Simulation summary

- Ba2SrLaO4 (P2/m, no. 10): r2SCAN unscreened plasma energy of free electrons 3.61 eV, least unscreened plasma energy over polarisations 3.21 eV, lowest plasmon 1.92 eV, interband onset 4.90 eV, width of clear window above plasmon 2.98 eV, sunlight absorbed by an opaque piece 59 %
- MgNi2Zn3 (P6/mmm): r2SCAN unscreened plasma energy of free electrons 4.85 eV, least unscreened plasma energy over polarisations 3.93 eV, lowest plasmon 13.04 eV, plasmonic quality −ε1/ε2 at 633 nm 0.06, sunlight absorbed by an opaque piece 37 %, daylight through a 10 nm film 29 %
- PdPtAg4 (Pmmm): r2SCAN unscreened plasma energy of free electrons 6.39 eV, least unscreened plasma energy over polarisations 5.62 eV, plasmonic quality −ε1/ε2 at 633 nm 0.47, sunlight absorbed by an opaque piece 33 %, daylight through a 10 nm film 31 %, width of hyperbolic range 0.00 eV
- MgZrNiCu (F-43m, no. 216): r2SCAN unscreened plasma energy of free electrons 4.83 eV, lowest plasmon 13.91 eV, sunlight absorbed by an opaque piece 42 %, daylight through a 10 nm film 29 %, mean interband ε2 from 800 to 2500 nm 27
- YNiGa6 (P4/mmm, no. 123): r2SCAN unscreened plasma energy of free electrons 5.16 eV, least unscreened plasma energy over polarisations 3.92 eV, lowest plasmon 14.64 eV, sunlight absorbed by an opaque piece 36 %, daylight through a 10 nm film 16 %, width of hyperbolic range 0.00 eV
- La2Zn2Al (C2/m, no. 12): r2SCAN unscreened plasma energy of free electrons 2.25 eV, least unscreened plasma energy over polarisations 2.15 eV, lowest plasmon 12.06 eV, plasmonic quality −ε1/ε2 at 633 nm 0.14, sunlight absorbed by an opaque piece 39 %, daylight through a 10 nm film 21 %
- Pd3CuAg2 (P-3m1, no. 164): r2SCAN unscreened plasma energy of free electrons 6.34 eV, least unscreened plasma energy over polarisations 5.75 eV, plasmonic quality −ε1/ε2 at 633 nm 0.46, sunlight absorbed by an opaque piece 33 %, daylight through a 10 nm film 28 %, width of hyperbolic range 0.00 eV
- Sr2PtAgSn2 (Pmc21, no. 26): r2SCAN unscreened plasma energy of free electrons 3.27 eV, least unscreened plasma energy over polarisations 2.66 eV, lowest plasmon 11.51 eV, sunlight absorbed by an opaque piece 48 %, daylight through a 10 nm film 33 %, width of hyperbolic range 0.00 eV
- Co2VGe (Fm-3m, no. 225): r2SCAN unscreened plasma energy of free electrons 3.22 eV, lowest plasmon 21.18 eV, sunlight absorbed by an opaque piece 49 %, daylight through a 10 nm film 13 %, mean interband ε2 from 800 to 2500 nm 13
- MgMo2Ir3 (P4/mmm, no. 123): r2SCAN unscreened plasma energy of free electrons 6.40 eV, least unscreened plasma energy over polarisations 5.56 eV, lowest plasmon 13.41 eV, sunlight absorbed by an opaque piece 34 %, daylight through a 10 nm film 12 %, width of hyperbolic range 0.00 eV
- SrCu4As2 (R-3m): r2SCAN unscreened plasma energy of free electrons 2.89 eV, least unscreened plasma energy over polarisations 2.64 eV, lowest plasmon 14.39 eV, sunlight absorbed by an opaque piece 56 %, daylight through a 10 nm film 25 %, width of hyperbolic range 0.00 eV
- Sc6As3P2S (C2/m, no. 12): r2SCAN unscreened plasma energy of free electrons 3.47 eV, least unscreened plasma energy over polarisations 3.40 eV, lowest plasmon 17.88 eV, sunlight absorbed by an opaque piece 61 %, daylight through a 10 nm film 34 %, width of hyperbolic range 0.00 eV